DFT results

Formula, Symmetry, Case, Method, Remark, Result
orthorhombic CoMg2B6, Pmma, spin-orbit: if heavy, r2SCAN with the coupling to phonons, -, "Sommerfeld coefficient γ (r2SCAN, SOC-corrected where applicable) 4.43 mJ/(mol K²)"
BaHfN2 (001)/Se (10-10) interface, -, -, r2SCAN+rVV10 with HSE06 band edges, -, barrier height for holes going from BaHfN2 to Se 0.12 eV; barrier height for electrons going from Se to BaHfN2 0.68 eV
Cr2CN, P-6m2, -, OFR2, -, mean atomic volume 8.1 Å³ per atom
trigonal TcPbO3, P31c, -, DFT (r2SCAN), -, compression modulus 84 GPa
Cs2BaPbSb2, Pmc21, -, r2SCAN shifted to the HSE06 gap + SOC, -, calculated absorption edge offset above Eg 0.31 eV; direct-transition absorption onset at α = 10 × 10⁴ cm⁻¹ 1.69 eV; absorption coefficient at 589 nm from direct transitions 24 per μm; ideal solar cell efficiency for a 0.5 μm thick absorber with direct absorption only 10.2 %
BeF2 (10-10)/monoclinic HfO2 (10-1) interface, -, -, r2SCAN+rVV10 with HSE06 band edges, -, barrier height for holes going from BeF2 to HfO2 -3.42 eV; barrier height for electrons going from HfO2 to BeF2 1.98 eV
tetragonal MnSrAsF(101), P4/nmm, terminated by Sr over MnF, DFT (r2SCAN), -, local magnetic moment of the topmost Mn atoms 4.04 Bohr magnetons
"crystalline HfWN2 electrode on a-HfSiO4, interfacial oxygen 4.5 nm⁻²", -, -, r2SCAN with HSE06 band edges, a learned potential made the glass; doubtful, ΦBp 4.149 eV
rhombohedral PdSeF6, R-3, -, DFT (r2SCAN), -, site-averaged Pd spin moment (incl. induced contributions) 2 Bohr magnetons
triclinic Gd2ZnPo2O14S2, P-1, -, DFT (r2SCAN), -, absolute local spin moment on Gd including SOC 6.82 Bohr magnetons
rhombohedral Au2LuLaO6, R32, -, MS2, doubtful: it includes the strain energy of another functional's geometry, formation enthalpy -1.66 eV/atom
monoclinic Ga2AuBa8, C2/m, -, DFT (r2SCAN), -, formation enthalpy -0.32 eV/atom
C13H24OS2, P21, -, r2SCAN+rVV10, -, compression modulus 12 GPa
Cs2NaCaF6, Fm-3m, -, DFT (r2SCAN), -, "Cs 5p orbital occupancy per atom 5.9; cesium 5p band centre (filled states only, Fermi level at zero) -4.23 eV; F 2p orbital occupancy per atom 5.7; fluorine 2p band centre (filled states only, Fermi level at zero) -0.68 eV"
monoclinic UCa2K3Se6, C2/m, -, r2SCAN+rVV10, -, electron effective mass 6.70 mₑ
phenacite-type germanium nitride, -, -, r2SCANh, -, calculated band gap 3.59 eV